{"formula": "In2CrNpO8", "sg": "Cmmm", "xc": "HSE06", "calculated least direct gap [eV]": 2.49}
{"formula": "LaAu10Al2", "sg": "#69", "xc": "r²SCAN", "states at the Fermi level per eV per atom of its element (La 5d)": 0.75, "states at the Fermi level per eV per atom of its element (La 4f)": 0.092, "states at the Fermi level per eV per atom of its element (Au 5d)": 0.085, "states at the Fermi level per eV per atom of its element (Al 3p)": 0.32}
{"formula": "SbAsTeSe2", "sg": "#160", "case": "antimony vacancy, Δμ at the growth limit of lowest defect ΔHf", "xc": "r²SCAN+rVV10 with HSE06 band edges", "formation energy with Fermi level in mid gap [eV]": -0.17}
{"formula": "Sr2ZrRh4Sb3", "sg": "P-4m2", "xc": "r²SCAN", "electrons per atom (filled shells, Zr 4d)": 3.0, "band centre from the Fermi level (filled shells, Zr 4d) [eV]": -2.50, "electrons per atom (filled shells, Rh 4d)": 8.6, "band centre from the Fermi level (filled shells, Rh 4d) [eV]": -2.63, "electrons per atom (filled shells, Sb 5s)": 1.6, "band centre from the Fermi level (filled shells, Sb 5s) [eV]": -10.27}
{"formula": "SrPbTe2", "sg": "#123", "xc": "r²SCAN+rVV10", "energy above hull [meV/atom]": 8, "cohesive energy [eV/atom]": 3.77, "density [g/cm³]": 6.40, "formation energy with spin-orbit coupling [eV/atom]": -1.205}
{"formula": "Tl2NpF6", "sg": "#63", "xc": "r²SCAN+U", "energy above hull [meV/atom]": 0.0, "density [g/cm³]": 8.04}
{"formula": "Cs4LaCe3S8", "sg": "R-3m", "xc": "r²SCAN+rVV10", "magnetisation [T]": 0.069}
{"formula": "Cd2Si2As3P", "sg": "#5", "xc": "r²SCAN", "band centre from the valence band top (filled shells, As 4p) [eV]": -2.71, "electrons per atom (filled shells, P 3p)": 4.1, "band centre from the valence band top (filled shells, P 3p) [eV]": -3.09}
{"formula": "Ca3RhIn", "sg": "#69", "xc": "r²SCAN", "interband ε2 (3 eV)": 5.8, "interband ε2 (5 eV)": 5.2}
{"formula": "Ba2MgBiSb", "sg": "Cmc21", "case": "Sb vacancy, in the growth that favours it most", "xc": "r²SCAN+rVV10 with HSE06 band edges", "remark": "further charges may be stable", "formation energy with Fermi level at valence band top (charge +2) [eV]": 0.11, "formation energy with Fermi level at valence band top (charge +1) [eV]": 0.66, "formation energy with Fermi level at valence band top (charge 0) [eV]": 1.84}
{"formula": "NaRhF6", "sg": "#225", "xc": "SevenNet-l3i5 (machine-learned potential)", "volume [Å³/atom]": 18}
{"formula": "Ni8GaP2", "sg": "#2", "xc": "r²SCAN", "volume [Å³/atom]": 11}
{"formula": "ZnBeSe2", "sg": "#156", "xc": "r²SCAN", "bulk over shear modulus": 1.83, "longitudinal sound speed [km/s]": 5.03, "transverse sound speed [km/s]": 2.83, "mean sound speed [km/s]": 3.14, "Debye temperature [K]": 345, "minimum lattice thermal conductivity [W/(m K)]": 0.81}
{"formula": "a-Ta2O5", "case": "substitutional bismuth impurity at the tantalum site, site-averaged", "xc": "HSE06", "remark": "this method missed its lab check; a learned potential made the glass; only 3 of 6 sites gave a value", "vertical level above valence band (charge +1 to 0) [eV]": 3.52, "vertical level below conduction band (charge +1 to 0) [eV]": 1.38, "vertical level above valence band (charge 0 to +1) [eV]": 0.17, "vertical level below conduction band (charge 0 to +1) [eV]": 4.76, "vertical level above valence band (charge -3 to -2) [eV]": 3.30, "vertical level below conduction band (charge -3 to -2) [eV]": 1.54}
{"formula": "HfTa2Nb3N6", "sg": "#187", "xc": "HSE06", "formation energy [eV/atom]": -1.3}
{"formula": "BaY2MgO5", "sg": "#71", "case": "T/K = 300", "xc": "r²SCAN", "lattice thermal conductivity [W/(m K)]": 3.9, "isotopically pure lattice thermal conductivity [W/(m K)]": 3.9, "lattice thermal conductivity in 100 nm grains [W/(m K)]": 3.2, "lattice thermal diffusivity [mm²/s]": 1.6, "isochoric heat capacity [MJ/(m³ K)]": 2.47, "heat capacity weighted anharmonic linewidth percent of frequency": 3.9}
{"formula": "Ca2LaPaO6", "sg": "#146", "xc": "r²SCAN", "hole mass (in the ab plane) [m_e]": 3.2, "hole mass (along c) [m_e]": 3.2}
{"formula": "TiPdSn", "sg": "P63mc", "case": "(0001) surface", "xc": "r²SCAN", "surface energy [J/m2]": 1.4}
{"formula": "a-Si0.802N0.198:H (19 at.% H, ρ = 2.004 g/cm³)", "xc": "r²SCAN with HSE06's shift", "remark": "a learned potential made the glass; this method failed a lab check: refractive index", "refractive index at 633 nm": 3.331}
{"formula": "SmAgPb", "sg": "#186", "xc": "r²SCAN", "states at Fermi level with spin-orbit coupling [per eV per atom]": 0.13}
{"formula": "Sc2O (01-11) surface", "sg": "#164", "xc": "r²SCAN", "remark": "on (01−11), next to Sc", "barrier to splitting adsorbed H2 in r2SCAN [eV]": 0.09, "transition-state energy for splitting H2 in r2SCAN [eV]": -0.04, "energy of H2's fragments side by side in r2SCAN [eV]": -1.07}
{"formula": "RbZn2(BO3)Cl2", "sg": "R32", "case": "O vacancy", "xc": "r²SCAN with HSE06 band edges", "remark": "further charges may be stable", "emission width at 300 K (electron capture at charge +2) [eV]": 0.75}
{"formula": "BaAu2F8", "sg": "#82", "case": "free holes", "xc": "r²SCAN + SOC", "remark": "The holes are so heavy that they may hop rather than move in bands, which the calculation assumes", "highest power factor over relaxation time (300 K) [×10¹⁰ W/(m K² s)]": 1.5, "highest power factor over relaxation time (600 K) [×10¹⁰ W/(m K² s)]": 1.2, "highest power factor over relaxation time (900 K) [×10¹⁰ W/(m K² s)]": 1.0}
{"formula": "Sr2PtGe3", "sg": "#25", "xc": "r²SCAN", "unscreened plasma energy of free electrons [eV]": 3.32, "least unscreened plasma energy over polarisations [eV]": 2.65, "lowest plasmon [eV]": 12.99, "sunlight absorbed by an opaque piece [%]": 54, "daylight through a 10 nm film [%]": 30, "width of hyperbolic range [eV]": 0.00}